Formula, Symmetry, Theory, Remark, Result
hafnium germanate (HfGeO₄), "I4₁/amd, #141", r²SCAN, -, unit cell volume (Z = 4) 278.4 Å³
Ru₃Rh, "R-3m, #166", PBEsol, -, unit cell volume (hexagonal axes) 160.7 Å³; number of formula units Z 3
V₂CoIn, "Immm, #71", r²SCAN, -, unit cell volume 111.9 Å³; number of formula units Z 2; volume per atom 13.98 Å³
Tb2TeO6, P-31m, r²SCAN, -, unit cell volume 117.9 Å³; number of formula units Z 1
FrRbLuInI₆, "F-43m, #216", r2SCAN+D4, -, unit cell volume (40 atoms) 1939 Å³
chromium hexacarbonyl (CrC₆O₆), "Pnma, #62", rVV10, -, unit cell volume 762.3 Å³; number of atoms in the cell 52; volume per atom 14.66 Å³
CdSbP, "I2₁2₁2₁, #24", PBEsol, -, unit cell volume (12 atoms) 306.7 Å³
Zr4Co5Ag3Sn4, P-43m, PET-OMat-S (machine-learned potential), -, unit cell volume (Z = 1) 273.2 Å³; volume per atom 17.08 Å³
Zr₄Rh₄BiSb₃, "P-43m, #215", optB88-vdW, -, unit cell volume (Z = 1) 256.8 Å³
RhAuGe₂, "Pmn2₁, #31", PET-OMAD-S (machine-learned potential), -, unit cell volume (8 atoms) 130.0 Å³; volume per atom 16.25 Å³
Ag16InAl15Se8S24, P1, r2SCANh, -, unit cell volume (64 atoms) 1420 Å³
Hf₂AlSi₂, "Immm, #71", r2SCAN+SOC, -, unit cell volume 165.6 Å³; number of formula units Z 2; volume per atom 16.56 Å³
BaPdSb, "P-6m2, #187", PBEsol, -, unit cell volume (Z = 1) 86.89 Å³
Hg₂ZnSeTe₂, "Cm, #8", PET-OMat-S (machine-learned potential), -, unit cell volume 386.6 Å³; number of formula units Z 2; volume per atom 32.22 Å³
LaCd₃, "Fm-3m, #225", PET-OMAD-S (machine-learned potential), -, unit cell volume (Z = 4) 395.2 Å³
MoPtNi₂, "I4/mmm, #139", PET-OMat-S (machine-learned potential), -, unit cell volume (8 atoms) 105.1 Å³; volume per atom 13.14 Å³
Cd₄Se₃Te, "Cm, #8", LDA, -, unit cell volume (16 atoms) 459.5 Å³; volume per atom 28.72 Å³
ZrAgInGa, "Pmmm, #47", r²SCAN, -, unit cell volume 76.64 Å³; number of atoms in the cell 4; volume per atom 19.16 Å³
CdCoOS, P4/nmm, HSE06, doubtful, unit cell volume 132.9 Å³; number of atoms in the cell 8
cubic antiperovskite Na₃OI, -, r²SCAN, -, unit cell volume (5 atoms) 101.6 Å³; volume per atom 20.33 Å³
Si₄Se₃S, "C2, #5", rVV10, -, unit cell volume (16 atoms) 413.4 Å³
SrNi₂GaAl, "I-4m2, #119", r²SCAN, -, unit cell volume 176.5 Å³; number of formula units Z 2
InGaSe₂, "P4/mmm, #123", PBE, -, unit cell volume 94.82 Å³; number of formula units Z 1
Be₂ZnCl₆, "C222, #21", r²SCAN, -, unit cell volume 504.9 Å³; number of atoms in the cell 18; volume per atom 28.05 Å³
tantalum oxynitride (TaON), "Pca2₁, #29", r2SCAN+rVV10, -, unit cell volume 124.0 Å³; number of formula units Z 4
LuAuO₂, "R-3m, #166", vdW-DF-C09, -, "unit cell volume (hexagonal axes, 12 atoms) 186.2 Å³; volume per atom 15.52 Å³"
Li₂Ca₃V₂F₁₂, "C2/m, #12", r2SCAN+U, -, unit cell volume 514.5 Å³; number of atoms in the cell 38
Sr₄Ga₄Al₃Ge₁₆, "P-43n, #218", r²SCAN, -, unit cell volume (54 atoms) 1218 Å³
W₂SSe₃, "Pmn2₁, #31", r2SCAN+D3(BJ), -, unit cell volume 239.2 Å³; number of formula units Z 2; volume per atom 19.93 Å³
RuTi2, I4/mmm, HISS, -, unit cell volume (Z = 2) 89.82 Å³
AuPb₂Ga₂, "Aea2, #41", PBE, -, unit cell volume 494.3 Å³; number of formula units Z 4
Ga2Al3As5, R3m, PET-OMat-S (machine-learned potential), -, "unit cell volume (hexagonal axes, 30 atoms) 709.5 Å³; volume per atom 23.65 Å³"